Simulation summary

With PBEsol, we obtain for an Al substitutional on Ru in Sr2TiRuO6 in Fm-3m, cubic (1 in every 4 substituted) a substitution energy of -5.09 eV. Calculations on Be substituting for Co in C15 NbCo2 in Fd-3m (1 in 16) with rev-vdW-DF2 (remark: doubtful: it includes the strain energy of another functional's geometry) yield a substitution energy of -0.47 eV. With PBEsol, we obtain for a Sb substitutional on Te in CuZn2GaTe4 in I-42m, tetragonal (1 in every 16 substituted) a substitution energy of 1.04 eV. With MS-B86bl, we obtain for Te substituting for S (next to 2 Sn and 1 Ta) in TaSn3S4Se4 in P2/m (1 in 8) (remark: doubtful: it includes the strain energy of another functional's geometry) a substitution energy of 0.55 eV. Calculations on a Sb substitutional on Se (site 2 of 3) in ZnIn2SSe3 in P1, triclinic (1 in every 15 substituted) with LDA (remark: doubtful: it includes the strain energy of another functional's geometry) yield a substitution energy of 1.84 eV. Calculations on Te substituting for S (site 2 of 2) in SrB2S4 in P2/m (1 in 16) with r2SCAN yield a substitution energy of 1.75 eV. With WC, we obtain for Bi substituting for Te in InTeS in Cmcm (1 in 12) (remark: doubtful: it includes the strain energy of another functional's geometry) a substitution energy of 0.42 eV. With PBEsol, we obtain for a Zn substitutional on B in CuHg2BSe4 in I-4, tetragonal (1 in every 5 substituted) a substitution energy of -0.77 eV. Calculations on an Au substitutional on Ni (14-fold site) in Ni2Ge in P63/mmc, hexagonal (1 in every 24 substituted) with MACE-MPA-0 (machine-learned potential) yield a substitution energy of 1.06 eV. Calculations on In substituting for Cd (site 3 of 3) in MgCd5Te6 in P2 (1 in 10) with r2SCAN (remark: doubtful) yield a substitution energy of 0.91 eV. With PET-OMat-S (machine-learned potential), we obtain for a P substitutional on N in zinc blende InN (1 in every 16 substituted) a substitution energy of 0.37 eV. Calculations on Hf substituting for Zr in Zr2ZnN in R-3m (1 in 14) with PBEsol yield a substitution energy of 0.04 eV. With MACE-MPA-0 (machine-learned potential), we obtain for an O substitutional on N (next to 4 Ti and 2 Zr) in ZrTi3N4 in I4/mmm, tetragonal (1 in every 16 substituted) a substitution energy of -1.79 eV. Calculations on a Cl substitutional on O in Ba2ScBiO6 in R-3, rhombohedral (1 in every 18 substituted) with WC (remark: doubtful: it includes the strain energy of another functional's geometry) yield a substitution energy of 1.30 eV. With r2SCAN, we obtain for a Se substitutional on O in Sr4IrO6 in R-3c, rhombohedral (1 in every 24 substituted) a substitution energy of 3.09 eV. With BEEF-vdW, we obtain for a Sn substitutional on Al (next to 3 As and 1 Sb) in Ga2Al3As2Sb3 in R3m, rhombohedral (1 in every 12 substituted) a substitution energy of 0.89 eV. With PBEsol, we obtain for a Pb substitutional on As in LaPtAs in P63/mmc, hexagonal (1 in every 12 substituted) a substitution energy of 1.91 eV. With r2SCAN, we obtain for a Ni substitutional on Cu in ScTiCu4GaAl in P4/mmm, tetragonal (1 in every 16 substituted) a substitution energy of -0.53 eV. With r2SCAN, we obtain for a Bi substitutional on Pb in Cs2PbCrCl6 in I4/m, tetragonal (1 in every 4 substituted) (remark: doubtful: it includes the strain energy of another functional's geometry) a substitution energy of 1.44 eV. Calculations on H substituting for O (site 1 of 3) in SiO2 in Ama2 (1 in 32) with HSE06 yield a substitution energy of 7.03 eV. Calculations on a Li substitutional on Ag (site 6 of 6) in Ag2Cu in P3m1, trigonal (1 in every 24 substituted) with vdW-DF2 (remark: doubtful: it includes the strain energy of another functional's geometry) yield a substitution energy of -0.92 eV. With r2SCAN+rVV10, we obtain for an In substitutional on Mg (6-fold site) in majindeite (Mg2Mo3O8) (1 in every 4 substituted) (remark: doubtful: it includes the strain energy of another functional's geometry) a substitution energy of 3.07 eV. Calculations on a Ge substitutional on Sn (site 2 of 4) in Sn2S3Te in Pm, monoclinic (1 in every 8 substituted) with optB88-vdW (remark: doubtful: it includes the strain energy of another functional's geometry) yield a substitution energy of 0.71 eV. With PBEsol, we obtain for a Pb substitutional on Mg (site 3 of 3) in Mg3NbIr4 in P4/mmm, tetragonal (1 in every 12 substituted) a substitution energy of 1.44 eV. With r2SCAN, we obtain for an As substitutional on Sb in Pd6SiSb2 in P31m, trigonal (1 in every 12 substituted) a substitution energy of 0.14 eV. With r2SCAN, we obtain for Co substituting for Pd (12-fold site) in Pd2Ni in C2/m (1 in 24) a substitution energy of 0.14 eV. Calculations on a Bi substitutional on Hf in HfZr4N4 in I4/m, tetragonal (1 in every 4 substituted) with HSE06 (remark: doubtful: it includes the strain energy of another functional's geometry) yield a substitution energy of 4.99 eV. With HSE06, we obtain for Ga substituting for B in Cr2B in I4/mcm (1 in 8) (remark: doubtful: it includes the strain energy of another functional's geometry) a substitution energy of 3.82 eV. With r2SCAN, we obtain for a Sn substitutional on Si in Ta5B2Si in Fmmm, orthorhombic (1 in every 4 substituted) a substitution energy of 2.63 eV. Calculations on an In substitutional on Cd in chalcopyrite CdGeAs2 in I-42d, tetragonal (1 in every 10 substituted) with r2SCAN (remark: doubtful) yield a substitution energy of 0.44 eV. Calculations on a Bi substitutional on S (site 4 of 4) in Hf2SnS4Se2 in P3m1, trigonal (1 in every 16 substituted) with LDA (remark: doubtful: it includes the strain energy of another functional's geometry) yield a substitution energy of 3.21 eV. With MACE-MPA-0+D3(BJ) (machine-learned potential), we obtain for an Al substitutional on Ge in Sc2GeSe4 in I41/amd, tetragonal (1 in every 4 substituted) a substitution energy of -1.25 eV.